Within r2SCAN meta-GGA, V2Ni8Ir in C2/m is found to have a volume of the unit cell (Z = 2) of 246.4 Å³.
Within HSE12s, Pt$_{3}$Ag$_{2}$Cu$_{2}$ in C2/m is found to have a volume of the unit cell (Z = 2) of 210.0 Å³ and a volume per atom of 15.00 Å³.